Computed values

## Al2O3-SiO2-ZrO2 glass (molar ratio 57.5:25.2:17.3)
r2SCAN+rVV10 results
remark: a learned potential made the glass
vibrational entropy at 300 K: 1.67 k_B per atom
zero-point energy: 90.8 meV/atom

## Se58Ga24Sb18 glass
r2SCAN+rVV10 results
remark: a learned potential made the glass
vibrational entropy at 300 K: 4.88 k_B per atom
zero-point energy: 25.9 meV/atom

## Si0.71B0.2Al0.09O1.35N0.34 glass
r2SCAN+rVV10 results
remark: a learned potential made the glass
vibrational entropy at 300 K: 1.54 k_B per atom
zero-point energy: 110 meV/atom

## amorphous Al89Nb11 oxide
r2SCAN+rVV10 results
remark: a learned potential made the glass
vibrational entropy at 300 K: 1.65 k_B per atom
zero-point energy: 88.9 meV/atom

## HfO2-TiO2 glass (molar ratio 60:40)
r2SCAN+rVV10 results
remark: a learned potential made the glass
vibrational entropy at 300 K: 2.29 k_B per atom
zero-point energy: 70.8 meV/atom

## Nb2O5-Ta2O5-TeO2 glass (molar ratio 22.2:4.4:73.4)
r2SCAN+rVV10 results
remark: a learned potential made the glass
vibrational entropy at 300 K: 2.63 k_B per atom
zero-point energy: 66.2 meV/atom

## SiO2-Al2O3 glass (molar ratio 81.7:18.3)
r2SCAN+rVV10 results
remark: a learned potential made the glass; the cells have voids
vibrational entropy at 300 K: 1.71 k_B per atom
zero-point energy: 101 meV/atom

## Al2O3-Ta2O5-TiO2 glass (molar ratio 66:22.6:11.3)
r2SCAN+rVV10 results
remark: a learned potential made the glass
vibrational entropy at 300 K: 1.84 k_B per atom
zero-point energy: 84.8 meV/atom

## amorphous Hf56La35Si9 oxide
r2SCAN+rVV10 results
remark: a learned potential made the glass
vibrational entropy at 300 K: 2.65 k_B per atom
zero-point energy: 64.7 meV/atom

## ZrO2-TiO2-HfO2-Al2O3 glass (molar ratio 35.5:32.3:24.7:7.5)
r2SCAN+rVV10 results
remark: a learned potential made the glass
vibrational entropy at 300 K: 2.14 k_B per atom
zero-point energy: 73.3 meV/atom

## amorphous C50H50 at 2.273 g/cm³
r2SCAN+rVV10 results
remark: a learned potential made the glass; the glass is under strong stress
vibrational entropy at 300 K: 0.401 k_B per atom
zero-point energy: 257 meV/atom

## W68Al14B12Zr6 glass
DFT-r2SCAN results
remark: a learned potential made the glass
vibrational entropy at 300 K: 3.82 k_B per atom
zero-point energy: 39.2 meV/atom

## SiO2-SrO-Al2O3 glass (molar ratio 55.6:37.4:7)
r2SCAN+rVV10 results
remark: a learned potential made the glass
vibrational entropy at 300 K: 2.19 k_B per atom
zero-point energy: 86.7 meV/atom

## amorphous Ge49Sb19Te32
r2SCAN+rVV10 results
remark: a learned potential made the glass
vibrational entropy at 300 K: 5.17 k_B per atom
zero-point energy: 23.5 meV/atom

## Ta2O5-Bi2O3-TiO2-HfO2 glass (molar ratio 47.2:15.4:26:11.4)
r2SCAN+rVV10 results
remark: a learned potential made the glass
vibrational entropy at 300 K: 2.56 k_B per atom
zero-point energy: 68.4 meV/atom

## amorphous Sn67Al33 oxide
r2SCAN+rVV10 results
remark: a learned potential made the glass
vibrational entropy at 300 K: 2.08 k_B per atom
zero-point energy: 75.6 meV/atom

## Fe67Nb20B13 glass
DFT-r2SCAN results
remark: a learned potential made the glass
vibrational entropy at 300 K: 3.37 k_B per atom
zero-point energy: 42.5 meV/atom

## Ta2O5-HfO2 glass (molar ratio 58.7:41.3)
r2SCAN+rVV10 results
remark: a learned potential made the glass
vibrational entropy at 300 K: 2.45 k_B per atom
zero-point energy: 70.8 meV/atom

## amorphous B52P22Al18Li8 oxide
r2SCAN+rVV10 results
remark: a learned potential made the glass
vibrational entropy at 300 K: 1.66 k_B per atom
zero-point energy: 115 meV/atom

## Se92Sb8 glass
r2SCAN+rVV10 results
remark: a learned potential made the glass
vibrational entropy at 300 K: 5.44 k_B per atom
zero-point energy: 23.4 meV/atom

## Se58.6As25.7Pb11.4Ge4.3 glass
r2SCAN+rVV10 results
remark: a learned potential made the glass
vibrational entropy at 300 K: 5.27 k_B per atom
zero-point energy: 23.9 meV/atom

## amorphous Fe78B13Mo9
DFT-r2SCAN results
remark: a learned potential made the glass
vibrational entropy at 300 K: 3.26 k_B per atom
zero-point energy: 43.4 meV/atom

## Te48Si26As14S12 glass
r2SCAN+rVV10 results
remark: a learned potential made the glass
vibrational entropy at 300 K: 4.65 k_B per atom
zero-point energy: 33.9 meV/atom

## amorphous Si21Te79
r2SCAN+rVV10 results
remark: a learned potential made the glass
vibrational entropy at 300 K: 5.45 k_B per atom
zero-point energy: 25.3 meV/atom

## Te87Sb13 glass
r2SCAN+rVV10 results
remark: a learned potential made the glass
vibrational entropy at 300 K: 6.27 k_B per atom
zero-point energy: 15.8 meV/atom

## melt-quenched amorphous SiAlON (27 at.% Si, 11.6 at.% Al, 41.8 at.% O and 19.7 at.% N)
r2SCAN+rVV10 results
remark: a learned potential made the glass
vibrational entropy at 300 K: 1.48 k_B per atom
zero-point energy: 103 meV/atom

## amorphous Fe80P11Co9
DFT-r2SCAN results
remark: a learned potential made the glass
vibrational entropy at 300 K: 3.45 k_B per atom
zero-point energy: 38.8 meV/atom

## Fe65Si35 glass
DFT-r2SCAN results
remark: a learned potential made the glass
vibrational entropy at 300 K: 3.13 k_B per atom
zero-point energy: 44.3 meV/atom

## Fe63B24Nb13 glass
DFT-r2SCAN results
remark: a learned potential made the glass
vibrational entropy at 300 K: 2.98 k_B per atom
zero-point energy: 50.5 meV/atom

## amorphous Fe70B22Nb8
DFT-r2SCAN results
remark: a learned potential made the glass
vibrational entropy at 300 K: 2.98 k_B per atom
zero-point energy: 49.6 meV/atom

## amorphous Si77Y18Ca5 oxynitride with 43% N
r2SCAN+rVV10 results
remark: a learned potential made the glass
vibrational entropy at 300 K: 1.68 k_B per atom
zero-point energy: 98.1 meV/atom

## Si0.72Ca0.17Y0.11O0.56N0.81 glass
r2SCAN+rVV10 results
remark: a learned potential made the glass
vibrational entropy at 300 K: 1.68 k_B per atom
zero-point energy: 96.9 meV/atom